First-principles data

monoclinic Mg3Zr2TiN6 (C2/m, #12) was studied in optB88-vdW, where its cell volume V (Z = 2) equals 267.5 Å³.

Within DFT (r2SCAN), monoclinic Sc2CoGeSi (C2/m, #12) is found to have a unit cell volume of 328.2 Å³, a number of formula units Z of 4 and a volume per atom of 16.41 Å³.

Within SevenNet-0 (machine-learned potential), NbZrSi2O8 (I-4m2) is found to have a unit cell volume of 267.0 Å³ and a number of atoms in the cell of 24.

Within DFT (r2SCAN), PdTe2 (P-3m1) is found to have a conventional cell volume (3 atoms) of 75.30 Å³.

Hf2ZrSTe3Se2 (Cm) was studied in rev-vdW-DF2, where its cell volume V (Z = 2) equals 490.7 Å³.

tetragonal Ba2MnUO6 (I4/m, #87) was studied in r2SCAN+U, where its cell volume (Z = 2) equals 305.2 Å³ and its volume per atom equals 15.26 Å³.

Within EAM (force field), rhombohedral Cu2Al5 (R-3m, #166) is found to have a volume of the unit cell (hexagonal axes, 21 atoms) of 323.2 Å³ and a volume per atom of 15.39 Å³.

Within DFT (r2SCAN), orthorhombic BaFeO2F (Pma2, #28) is found to have a cell volume V (20 atoms) of 265.4 Å³.

Within PET-OMAD-S (machine-learned potential), orthorhombic Hf3ZrCN3 (Amm2, #38) is found to have a cell volume (16 atoms) of 187.0 Å³.

Within PET-MAD-S 1.6 (machine-learned potential), orthorhombic HfTiSi4 (Amm2, #38) is found to have a unit cell volume of 181.5 Å³ and a number of formula units Z of 2.

trigonal PbCdTe2 (P3m1, #156) was studied in MACE-MPA-0 (machine-learned potential), where its unit-cell volume equals 170.0 Å³ and its number of atoms in the cell equals 4.

spinel CdSc2S4 was studied in MS2, where its volume of the conventional unit cell equals 1249 Å³ and its number of formula units Z equals 8.

tetragonal Nb5SbO6 (I4/mmm, #139) was studied in r2SCAN+rVV10, where its unit-cell volume equals 315.1 Å³ and its number of formula units Z equals 2.

Within r2SCAN+rVV10, monoclinic Rb7Br9 (P2/m, #10) is found to have a unit cell volume of 566.7 Å³, a number of atoms in the cell of 16 and a volume per atom of 35.42 Å³.

Within r2SCAN+D3(BJ), trigonal Nb2W2S7Se (P3m1, #156) is found to have a cell volume (12 atoms) of 227.4 Å³.

Within DFT (r2SCAN), tetragonal Sc3Ir4Zn (P4/mmm, #123) is found to have a volume of the conventional unit cell of 126.2 Å³ and a number of atoms in the cell of 8.